Computed values

r²SCAN predicts that orthorhombic Pd-Au-Bi compound PdAu3Bi4 (Pmm2) has an unscreened Drude plasma energy of 6.75 eV, a minimum unscreened plasma energy over polarizations of 5.35 eV, a lowest plasmon energy ħω_pl of 10.83 eV, a plasmonic quality factor −ε_1/ε_2 at 633 nm of 0.69, a fraction of incident sunlight absorbed by an opaque specimen of 27 % and a fraction of daylight transmitted by a 10-nm-thick film of 20 %.
r²SCAN gives TaNbNi (Ima2) an unscreened Drude plasma energy of 3.77 eV, a minimum unscreened plasma energy over polarizations of 3.48 eV, a lowest plasmon energy ħω_pl of 19.76 eV, a plasmonic quality factor −ε_1/ε_2 at 633 nm of 0.15, a fraction of incident sunlight absorbed by an opaque specimen of 37 % and a fraction of daylight transmitted by a 10-nm-thick film of 19 %.
r²SCAN gives monoclinic hafnium zirconium tantalum nitride Hf2Zr3TaN6 (C2/m) an unscreened Drude plasma energy of 7.66 eV, a minimum unscreened plasma energy over polarizations of 7.16 eV, a lowest plasmon energy ħω_pl of 3.58 eV, a transparency window width above the plasmon energy of 0.00 eV, a plasmonic quality factor −ε_1/ε_2 at 633 nm of 5.1 and a fraction of incident sunlight absorbed by an opaque specimen of 12 %.
r²SCAN gives monoclinic lanthanum nickel silicide La3Ni3Si (C2/m) an unscreened Drude plasma energy of 2.62 eV, a minimum unscreened plasma energy over polarizations of 1.77 eV, a lowest plasmon energy ħω_pl of 12.74 eV, a plasmonic quality factor −ε_1/ε_2 at 633 nm of 0.18, a fraction of incident sunlight absorbed by an opaque specimen of 41 % and a fraction of daylight transmitted by a 10-nm-thick film of 25 %.